{"formula": "Pb4SSeTe2", "sg": "R3m", "xc": "rMS-RPBEl", "remark": "doubtful: it includes the strain energy of another functional's geometry", "formation energy [eV atom⁻¹]": -0.3}
{"formula": "Mg6IrZn5", "sg": "P2/m", "xc": "r²SCAN", "minimum Mg–Zn interatomic distance [Å]": 2.71, "minimum Mg–Ir interatomic distance [Å]": 2.73, "Zn–Zn nearest-neighbor distance [Å]": 2.77}